NdMn₂O₅ (space group No. 55) by r²SCAN+U → rms displacement along one axis at 298 K (Nd) 0.060 Å, rms displacement along one axis at 298 K (Mn) 0.058 Å, rms displacement along one axis at 298 K (O) 0.072 Å
AgSb₅ (space group No. 65) by r²SCAN+rVV10 → width of hyperbolic range 0.00 eV, mean interband ε2 from 800 to 2500 nm 54